## SrRhCuGe2 in I-4m2, #119
DFT (r2SCAN) results
energy above the hull (EAH): 84 meV per atom
atomization energy per atom: 4.32 eV per atom
DOS(EF): 0.58 per eV per atom
unenhanced Sommerfeld coefficient γ: 6.85 mJ/(mol K²)
density: 7.01 g/cm^3